crystal, symmetry, method, result
TiCu4Sn, F-43m, r²SCAN, unit cell volume (24 atoms) 336.5 Å³
cubic CdF2, -, r²SCAN, unit cell volume 157.8 Å³; number of atoms in the cell 12; volume per atom 13.15 Å³
TaWN, P3m1, vdW-DF-cx, cell volume V 38.31 Å³; number of atoms in the cell 3
SrCaRu2Ge2, P4mm, PET-OMAD-S (machine-learned potential), volume of the unit cell 127.8 Å³; number of formula units Z 1
TiVSi, Pnma, r²SCAN, volume of the conventional unit cell (12 atoms) 171.7 Å³
K2S5, P212121, r2SCAN+rVV10, unit cell volume 711.5 Å³; number of formula units Z 4
Pb4GeCSn2, R3m, HSE, conventional cell volume (hexagonal axes) 767.3 Å³; number of atoms in the cell 24; volume per atom 31.97 Å³
Tl3GdBr6, C2, r2SCAN+rVV10, unit-cell volume (20 atoms) 759.6 Å³